Computed values

[PBEsol] Mg2Hg2Zn3S7 (space group No. 8): unit cell volume = 609.8 Å³, number of formula units Z = 2
[PBE] AlGa3N4 (space group Cm): unit cell volume = 183.8 Å³, number of atoms in the cell = 16